Compound & Symmetry & Method & n(0) & Electronic dielectric constant & Refractive index at a wavelength of 589 nm & Optical birefringence (λ → ∞) & Birefringence value (Δn) at λ = 589 nm & Abbe number \\
\hline
trigonal CaAcReO6 & No. 149 & r2SCAN shifted to the HSE06 gap & 2.16 & 4.67 & 2.27 & 0.010 & 0.003 & 14 \\